| compound | space group | case | theory | result |
|---|---|---|---|---|
| YGaSe3 | P3m1 | on the lattice of YInSe3 | PBE0 | computed minimum vertical band gap 1.427 eV |
| Ba2 Ge1 In1 Pd4 | P-3m1, no. 164 | - | r²SCAN | real part of the dielectric constant at a wavelength of 633 nm -1.9; imaginary dielectric function ε2(633 nm) 8.0 |
| Pb3MoO6 | R-3 | on the lattice of Ca3MoO6 | PBEsol | frequency of the lowest Γ-point optical mode (negative values denote imaginary frequencies) 47.89 cm^-1 |
| Bi1 La3 O7 (001) surface | Cmcm, no. 63 | top layer a half layer of LaBi, then 2 O, from the bulk band edges | r²SCAN | surface electron affinity χ 3.50 eV |